Simulation summary

r²SCAN+rVV10 gives monoclinic Ag5SiTe6 (C2/m, monoclinic) a Bader volume averaged over Ag sites of 19.9 Å³, a Bader volume averaged over Si sites of 15.1 Å³ and a Bader volume averaged over Te sites of 29.6 Å³. r2SCAN gives orthorhombic GaCu3Sc2 (Fmmm, orthorhombic) a Bader volume averaged over Sc sites of 11.2 Å³, a Bader volume averaged over Cu sites of 17.8 Å³ and a Bader volume averaged over Ga sites of 19.4 Å³.